| Compound | Symmetry | Functional | Remark | Result |
|---|---|---|---|---|
| Au₃Ba₂Ge | Imm2, No. 44 | DFT (PBEsol) | - | unit cell volume (Z = 2) 325.8 Å³; volume per atom 27.15 Å³ |
| AgAlTe₄Zn₂ | I4̄2m, No. 121 | r2SCAN+rVV10 | - | conventional cell volume (Z = 2) 466.6 Å³ |
| rhombohedral Bi2Te3 | R-3m | r2SCANh | - | unit cell volume (hexagonal axes) 544.4 Å³; number of formula units Z 3 |
| C₂CoCr₄Mn | Pmn2₁, No. 31 | DFT (PBE) | - | unit cell volume 152.3 Å³; number of atoms in the cell 16 |
| CHfN₂Nb₂ | I4mm, No. 107 | MACE-MPA-0 (machine-learned potential) | - | cell volume V 136.4 Å³; number of formula units Z 2 |
| spinel Cr₂MgO₄ | - | DFT (PBEsol) | not the ground state | unit-cell volume (56 atoms) 577.9 Å³ |
| CaLi9Co2 | P6/mmm | DFT (PBE) | - | unit cell volume 206.0 Å³; number of atoms in the cell 12; volume per atom 17.17 Å³ |
| FGe₄H₅Pd₂Rh₂Sr₅ | I4̄m2, No. 119 | DFT (PBEsol) | - | volume of the conventional unit cell 668.8 Å³; number of atoms in the cell 38; volume per atom 17.60 Å³ |
| 1T-NbTe₂ | - | HSE06+D3(BJ) | - | unit-cell volume (3 atoms) 71.98 Å³ |
| V₅Zr | Cmmm, No. 65 | DFT (PBEsol) | - | unit cell volume (12 atoms) 172.7 Å³; volume per atom 14.39 Å³ |
| AgBa₃F₄₈P₈ | F222, No. 22 | r2SCAN meta-GGA | - | cell volume 3715 Å³; number of atoms in the cell 240 |
| hexagonal diamond Si | P6₃/mmc, No. 194 | rev-vdW-DF2 | - | cell volume V (4 atoms) 81.26 Å³ |
| Cu₂I₄Zn | Cmcm, No. 63 | r2SCAN+rVV10 | - | volume of the unit cell 864.6 Å³; number of atoms in the cell 28 |
| CdGa₄Sb₄Se | R3m, No. 160 | HSE06+D3 | - | unit cell volume (hexagonal axes, 30 atoms) 830.7 Å³ |
| Rb2AgNiF6 | Fm-3m | r2SCAN meta-GGA | - | unit-cell volume (40 atoms) 595.0 Å³; volume per atom 14.88 Å³ |
| Au₂GaIn₃Ti₂ | Fmmm, No. 69 | DFT (PBEsol) | - | unit cell volume 575.9 Å³; number of atoms in the cell 32 |
| C₆H₆Se₆ | P2₁/c, No. 14 | r2SCAN+D3(BJ) | - | unit-cell volume (36 atoms) 547.1 Å³ |
| CaMgLaGa | F-43m | DFT (PBEsol) | - | volume of the unit cell 427.9 Å³; number of atoms in the cell 16 |
| BNiO₄Y | P2₁/m, No. 11 | r2SCAN+U | - | cell volume V (Z = 2) 143.2 Å³ |
| Zn4SSe3 | Cm | Stillinger-Weber (force field) | - | unit cell volume 353.3 Å³; number of formula units Z 2 |
| Cr3N | P-6m2 | r2SCAN meta-GGA | doubtful | volume of the unit cell (4 atoms) 41.72 Å³; volume per atom 10.43 Å³ |
| O₅Ta₂ | C2/m, No. 12 | r2SCAN meta-GGA | - | conventional cell volume (14 atoms) 193.5 Å³ |
| Cs₃NaS₂ | P4̄m2, No. 115 | PET-MAD-S 1.6 (machine-learned potential) | - | unit-cell volume 245.0 Å³; number of formula units Z 1 |
| elpasolite Cs₂F₆InK | - | PBE0 | - | volume of the conventional unit cell (Z = 4) 815.6 Å³ |
| F₆Hg₂Sb | C2/m, No. 12 | r2SCAN+D4 | - | unit-cell volume 634.7 Å³; number of formula units Z 4 |
| Pb₃SeSn₂Te₄ | I4mm, No. 107 | DFT (PBEsol) | - | cell volume 630.5 Å³; number of atoms in the cell 20; volume per atom 31.53 Å³ |
| Co₂Ni₂Pd | I4/mmm, No. 139 | EAM (force field) | - | cell volume 118.8 Å³; number of formula units Z 2 |
| AgAsCl₄ | P1̄, No. 2 | PBE+D3(BJ) | - | cell volume 144.8 Å³; number of atoms in the cell 6 |
| O₈PoTh₃ | Cm, No. 8 | r2SCAN meta-GGA | - | cell volume 346.6 Å³; number of formula units Z 2 |
| CSi₁₁ | Pmm2, No. 25 | PET-OMAD-S (machine-learned potential) | - | cell volume 216.8 Å³; number of formula units Z 1; volume per atom 18.06 Å³ |
| AlBN₂ | P3m1, No. 156 | DFT (PBE) | - | volume of the unit cell 33.56 Å³; number of formula units Z 1 |
| PtSn4 | Ccce | r2SCAN meta-GGA | - | cell volume V (Z = 4) 479.0 Å³ |